DFT results

## rhombohedral TaW2C2 (space group No. 166)
GGA-PBEsol results
unit cell volume (hexagonal axes): 176.9 Å³
number of formula units Z: 3

## HfTiO4 (space group I41/a)
PET-MAD-S 1.6 (machine-learned potential) results
cell volume: 254.4 Å³
number of atoms in the cell: 24
volume per atom: 10.60 Å³

## Li2MnCoAs2 (space group P-4m2)
GGA-PBE results
remark: doubtful
conventional cell volume (Z = 1): 91.14 Å³

## KAlTe2 (space group I4/mcm)
r2SCAN+rVV10 results
volume of the conventional unit cell: 507.2 Å³
number of atoms in the cell: 16
volume per atom: 31.70 Å³

## TiLi2Al (space group Fm-3m)
GGA-PBEsol results
volume of the conventional unit cell: 231.6 Å³
number of atoms in the cell: 16

## cubic Mg7Rh (space group No. 229)
r²SCAN results
cell volume V (16 atoms): 310.9 Å³

## monoclinic CdHgZn2TeSe3 (space group No. 8)
GGA-PBEsol results
conventional cell volume: 426.1 Å³
number of formula units Z: 2

## KAuSe2 (space group P4/mbm)
SCAN results
volume of the unit cell (8 atoms): 219.5 Å³

## cubic NaBiNb2O6 (space group No. 225)
r²SCAN results
volume of the conventional unit cell (40 atoms): 514.4 Å³

## orthorhombic BiMoN3 (space group No. 63)
mBEEF results
volume of the unit cell: 293.3 Å³
number of atoms in the cell: 20

## orthorhombic ordered In0.75Ga0.25As0.75P0.25 (space group No. 25)
PET-OMAD-S+D3(BJ) (machine-learned potential) results
volume of the conventional unit cell: 201.7 Å³
number of atoms in the cell: 8
volume per atom: 25.21 Å³

## monoclinic Ag24RuP7Te32 (space group No. 8)
r2SCAN+rVV10 results
unit cell volume (128 atoms): 3726 Å³
volume per atom: 29.11 Å³

## HfSnO4 (space group Cmmm)
r²SCAN results
cell volume V: 147.2 Å³
number of atoms in the cell: 12
volume per atom: 12.27 Å³

## LaPd9In2 (space group P4/mmm)
r²SCAN results
unit cell volume (Z = 1): 202.4 Å³

## tetragonal LaNiAsO (space group No. 129)
r²SCAN results
cell volume V (8 atoms): 139.5 Å³

## orthorhombic Ag2PtZrO5 (space group No. 31)
r²SCAN results
volume of the conventional unit cell: 483.8 Å³
number of formula units Z: 4

## tetragonal molybdenum trioxide (MoO3) (space group No. 130)
r2SCAN+U results
unit cell volume: 218.2 Å³
number of atoms in the cell: 16

## monoclinic CdMgZn2S3Se (space group No. 8)
PET-OMAD-S (machine-learned potential) results
unit cell volume: 353.8 Å³
number of formula units Z: 2

## EuGeSb2 (space group P3m1)
GGA-PBEsol results
unit cell volume (Z = 1): 129.5 Å³

## ScTiBN (space group Cmcm)
r²SCAN results
unit cell volume (Z = 4): 176.8 Å³

## tetragonal ordered Ba0.5Sr0.5Ca2PSb (space group No. 107)
PBE0-1/3 results
unit cell volume (20 atoms): 732.6 Å³

## tetragonal AcZn2GeSi (space group No. 129)
r2SCAN+rVV10 results
cell volume V (Z = 2): 201.5 Å³

## Sc6BiSe3 (space group P21/m)
r2SCAN+rVV10 results
unit cell volume (Z = 2): 448.8 Å³
volume per atom: 22.44 Å³

## SrCaTi2O6 (space group P4/mmm)
rigid-ion Morse (force field) results
unit cell volume: 117.3 Å³
number of formula units Z: 1
volume per atom: 11.73 Å³

## rhombohedral Gd4C2H2Se (space group No. 160)
r²SCAN results
unit cell volume (hexagonal axes): 455.0 Å³
number of formula units Z: 3

## monoclinic FeH(OH)F2·H2O (space group No. 12)
r2SCAN+rVV10 results
unit-cell volume: 315.7 Å³
number of formula units Z: 4

## tetragonal YHfCu2Si4 (space group No. 99)
optB88-vdW results
volume of the unit cell (Z = 1): 134.9 Å³

## trigonal InGaN2 (space group No. 156)
revPBE+D3(BJ) results
volume of the unit cell: 53.78 Å³
number of formula units Z: 1
volume per atom: 13.44 Å³

## trigonal Pt2CuB (space group No. 164)
GGA-PBEsol results
cell volume: 51.73 Å³
number of formula units Z: 1
volume per atom: 12.93 Å³

## tetragonal EuIr2Si2 (space group No. 139)
r2SCAN0 results
volume of the unit cell: 172.4 Å³
number of formula units Z: 2

## Be6CdHgS8 (space group F-43m)
r²SCAN results
volume of the conventional unit cell: 1089 Å³
number of formula units Z: 4

## tetragonal Rh4Pd4Zn6Te (space group No. 107)
r²SCAN results
unit cell volume: 440.7 Å³
number of formula units Z: 2